Simulation summary

Within DFT-r2SCAN, O6SrTeV in P312 is found to have a net spin moment of 0.00 μB/atom. Within DFT-r2SCAN, Nb3S4 in P63/m is found to have an average linear thermal expansion coefficient at 300 K of 8.2 ppm/K, an average linear CTE (300–1000 K) of 9.1 ppm/K, a mean linear CTE at 300 K (full QHA) of 8.5 ppm/K, an electronic contribution to the CTE of 0.2 ppm/K, an average Gruneisen parameter at 300 K of 1.15 and an isochoric temperature derivative of pressure at 300 K of 2.2 MPa/K.